Calculated properties

crystal & symmetry & system & expt. & method & remark & result \\
\hline
bilayer AgIO3 & - & - & - & r²SCAN+rVV10 & - & W_sep 0.708 J m⁻²; shear stiffness 45.8 GPa/nm; interlayer gap d_gap (nucleus to nucleus) 2.49 Å \\
InHgKBr6 & P312 & - & - & r²SCAN & without LO-TO splitting & ω_max(Γ) 179 cm-1 \\
InFe5 & P-3m1 & - & - & GGA-PBEsol & - & formation energy from the elements 0.1 eV per atom \\
BaZnInGa2 & Imm2 & - & - & vdW-DF-cx & - & average DOS within approximately ±0.2 eV of the Fermi level 0.377 states/eV per atom \\
TiGaI4 & C2/m & - & - & r²SCAN+U+rVV10 shifted to the HSE06 gap & - & theoretical absorption onset energy minus bandgap 0.31 eV; direct optical absorption onset E_onset at 10 μm⁻¹ 1.63 eV; ideal solar cell efficiency η (thickness L = 0.5 μm, direct absorption) 19.9 % \\
Al3.5Fe0.5C3 & R-3m & random-alloy phase & - & r²SCAN & - & formation energy from the elements -0.1 eV per atom \\
GaZn3Ag4 & P4/mmm & - & - & r²SCAN & - & average QTAIM charge of Ag -0.28 e; average QTAIM charge of Zn 0.31 e; average QTAIM charge of Ga 0.18 e \\
Zn4Cu3Fe & P4/mmm & - & - & r²SCAN & - & stiffness coefficient c11 220 GPa; stiffness coefficient c12 59.8 GPa; stiffness coefficient c13 123 GPa; stiffness coefficient c33 156 GPa; stiffness coefficient c44 88.5 GPa; stiffness coefficient c66 22.1 GPa \\
zinc-blende GaAs & F-43m & O on As's site next to a vacancy of As & - & r²SCAN & the host may rearrange around O_As–v_As(0); O_As–v_As can rearrange into a lower defect; v_As can rearrange into a lower defect & binding energy for O_As[+] + V_As[-] → (O_As–V_As)[0] (positive = bound) 1.13 eV \\
YLaS2F2 & P4mm & - & - & r²SCAN & - & shear modulus 50.4 GPa; E-modulus 130 GPa; Poisson ratio (ν) 0.29; ρ_calc 5.16 g/cm³; B 105 GPa; A_U 0.10 \\
HfTiV2Ge2 & I4mm & - & - & PET-OMAD-S (machine-learned potential) & - & volume per atom 15 Å³ per atom \\
ordered AlSb0.125As0.875 & F-43m & H interstitial (H_i), growth conditions most conducive to defect formation & - & r²SCAN with HSE06 band edges & - & formation energy with the Fermi level at midgap 1.73 eV \\
IrFe3Hf2 & P63/mmc & - & - & r²SCAN & - & Hf 5d electron count per atom (filled states) 3.2; occupied Hf 5d band center relative to the Fermi level -2.53 eV; Fe 3d electron count per atom (filled states) 6.7; occupied Fe 3d band center relative to the Fermi level -2.58 eV; Ir 5d electron count per atom (filled states) 8.0; occupied Ir 5d band center relative to the Fermi level -3.70 eV \\
Zn2Cd2CsAs3 & P4mm & - & - & r²SCAN+SOC & - & valence-band spin-splitting energy 0.00 meV; spin-orbit-induced spin splitting in the conduction band 0.00 meV \\
wurtzite GaN & P63mc & Sc on Ga's site next to a vacancy of N & - & HSE06 & - & acceptor ionization energy (-/0) 3.10 eV; (-/0) level's depth below the conduction band minimum 0.10 eV \\
Sb6O15S2(110) surface & Ccc2 & top layer a half layer of O, then S (out of OS), O, O (out of OS), O, Sb, a half layer of O and Sb & - & r²SCAN & - & E_surf 0.3 J m⁻² \\
Be4Si3CN8 & C2 & -3.6% uniaxial deformation along [001] & - & r²SCAN+D3(BJ) & - & ε(0) 8 \\
SnHf2Sb3 & P-4m2 & - & - & r²SCAN & - & colour parameter L* 77; a* -3; CIELAB b* (+ yellow, − blue) 1; C* 3 \\
Fe2C & P-31m & - & Fe2C (ε): saturation moment per atom 1.15 μB & r²SCAN & - & spontaneous magnetization 1.62 T; spin polarization at the Fermi level -71 % \\
Co8Mg & I4/mmm & - & - & r²SCAN & - & net spin moment 1.6 μ_B/atom \\
Pd2Si & Pnma & - & - & r²SCAN & - & nearest-neighbour bond length d(Pd–Si) 2.34 Å \\
Tm5ErN6 & C2/m & - & - & r²SCAN & - & b-axis hole effective mass 0.48 m0; effective mass of holes in the plane normal to that direction 0.47 m0 \\
monolayer Mo0.5W0.5S2 stacked on monolayer WSe2 & - & - & - & r²SCAN+rVV10 with HSE06 band edges & this method failed a lab check: barrier for holes & valence band offset ΔE_v (positive if lower in Mo0.5W0.5S2) 0.811 eV \\
ZnScRhO4 & Imma & at 600 K & - & r²SCAN & - & κ_ph 11 W/mK; lattice thermal conductivity κ_pure of isotopically pure material 11 W/mK; lattice thermal conductivity at a grain size of 100 nm 6.7 W/mK; lattice thermal diffusivity 3.3 mm²/s; volumetric heat capacity at constant volume 3.39 MJ/(m³ K); heat-capacity-weighted anharmonic linewidth (% of frequency) 2.1 \\
ScSe & Cmcm & - & - & r²SCAN+rVV10 & - & interband contribution to ε_2 at 0.5 eV 6.1; interband contribution to ε_2 at 0.75 eV 6.5; interband contribution to ε_2 at 1 eV 21; interband contribution to ε_2 at 1.25 eV 20; interband contribution to ε_2 at 1.5 eV 11; interband contribution to ε_2 at 2 eV 4.0 \\
Bi2RuLa4 & I4/mmm & - & - & r²SCAN+rVV10 & - & formation energy from the elements -0.8 eV per atom \\
L12 Co3Ti & - & - & - & r²SCAN & - & pressure dependence ∂ν_i/∂P of the highest-frequency vibration 2.8 cm-1/GPa; −∂ln ν/∂ln V for the topmost phonon mode 1.84; minimum phonon Gruneisen parameter with a low-frequency cutoff of 50 cm-1 1.4; B_0 200 GPa \\
SnPd2Sb & P-6m2 & - & - & r²SCAN & - & Sb 5s electron count per atom (filled states) 1.7; occupied Sb 5s band center relative to the Fermi level -9.63 eV; Sb 5p electron count per atom (filled states) 3.3; occupied Sb 5p band center relative to the Fermi level -3.52 eV \\
NbHf5 & P-62m & - & - & r²SCAN & - & number of electrons per f.u. not assigned to any atom 0.02 \\
CaPdGa2Al4 & P4/mmm & - & - & r²SCAN & - & interband contribution to ε_2 at 0.5 eV 45; interband contribution to ε_2 at 0.75 eV 24; interband contribution to ε_2 at 1 eV 19; interband contribution to ε_2 at 1.25 eV 19; interband contribution to ε_2 at 1.5 eV 17; interband contribution to ε_2 at 2 eV 16 \\
AuIrTa2 & P4/mmm & - & - & r²SCAN & - & Ta 5d electron count per atom (filled states) 4.0; occupied Ta 5d band center relative to the Fermi level -2.64 eV; Ir 5d electron count per atom (filled states) 7.8; occupied Ir 5d band center relative to the Fermi level -3.58 eV; Au 5d electron count per atom (filled states) 9.5; occupied Au 5d band center relative to the Fermi level -5.50 eV \\
Zr4GeTe3 & Pm-3m & - & - & r²SCAN & - & theoretical energy band gap 0.0 eV \\